DFT results

| Formula | Space group | Functional | Average energy of a set of vacancies [eV] |
|---|---|---|---|
| orthorhombic Zr3Ge5 | Cmcm, No. 63 | DFT (r2SCAN) | 0.93 |
| orthorhombic CaCd2Zn | Cmcm, No. 63 | DFT (r2SCAN) | 0.77 |
| MnAl12 | Im-3 | DFT (r2SCAN) | 1.35 |
| orthorhombic SrTi3Sb4 | Fmmm, No. 69 | DFT (r2SCAN) | 1.55 |
| orthorhombic Zr3Mn4Ge4 | Immm, No. 71 | DFT (r2SCAN) | 1.48 |
| ScNiAl | Cmcm | DFT (r2SCAN) | 1.90 |